At the DFT-HSE06 level, tetragonal Ca₃BiP [P4/mbm] shows a calculated electronic band gap of 0.88 eV. According to r²SCAN+rVV10, NdFe2Al [Pmma] has a formation energy from the elements of -0.18 eV/atom.